DFT results

With r2SCAN, we obtain for hexagonal La2O2S (P-3m1) a conduction-band effective mass of 0.97 mₑ.
Calculations on WSeBr4 (No. 4) with HSE06 with spin-orbit coupling yield a CBM spin splitting (HSE06) of 35 meV, a bandgap calculated using HSE06 with SOC of 1.89 eV, a HSE06 spin-splitting energy ΔE at the VBM of 153 meV, a HSE06+SOC band gap indirectness (E_dir − Eg) of 0.08 eV and a HSE06 VBM valley splitting of 153 meV.